Computed values

Crystal; Symmetry; Method; Unit cell volume [Å³]; Number of atoms in the cell
tetragonal ordered KIn0.5Al0.5; I-4m2; PBEsol; 229.3; 8